Calculated properties

compound	functional	work of separation [J/m²]	shortest distance across [Å]	interface dipole [eV]
Pnma SrHfO3(010) on P-4m2 InGaAs2(001) [zincblende (100)]	r2SCAN+rVV10	1.33	1.87	-1.01